Calculated properties

When Mo₁₅Si₂Sb₁₀ [C2/m] (distant pair) is calculated with r2SCAN meta-GGA, the minimum Si–Si separation is 4.903 angstrom.